Simulation summary

According to r2SCAN, Sr24Ca7PdO32 (space group No. 160) has a cell volume (hexagonal axes) of 3141 Å³ and a number of atoms in the cell of 192. According to PET-OMat-S (machine-learned potential), NbW2Rh3Al6 (space group No. 65) has a cell volume V (24 atoms) of 354.7 Å³. At the r²SCAN+rVV10 level, Y2O2(O2) (space group C2/m) shows a unit cell volume of 152.8 Å³ and a number of atoms in the cell of 12. At the PET-OMat-S (machine-learned potential) level, CoPdB (space group No. 46) shows a cell volume V (12 atoms) of 125.0 Å³. At the rev-vdW-DF2 level, CdI2-type zirconium(IV) selenide shows a unit cell volume (Z = 1) of 75.39 Å³. According to PBE, ferroelectric LN has a volume of the conventional unit cell (hexagonal axes) of 328.0 Å³, a number of formula units Z of 6 and a volume per atom of 10.93 Å³. According to r²SCAN+rVV10, C5OsSe5 (space group C2/c) has a unit cell volume of 1124 Å³ and a number of formula units Z of 4. At the RPBE level, zinc-blende tin monocarbide shows a unit cell volume (Z = 4) of 137.0 Å³ and a volume per atom of 17.13 Å³. According to HSEsol, orthorhombic lutetium orthoaluminate has a volume of the conventional unit cell of 194.4 Å³ and a number of formula units Z of 4. At the r2SCAN level, KScO2 (space group No. 33) shows a volume of the conventional unit cell of 289.9 Å³ and a number of atoms in the cell of 16. According to rVV10, MnTaMoIr (space group No. 129) has a unit-cell volume of 124.6 Å³ and a number of atoms in the cell of 8. According to vdW-DF-cx, InGa4As5 (space group No. 119) has a cell volume V of 479.4 Å³ and a number of formula units Z of 2.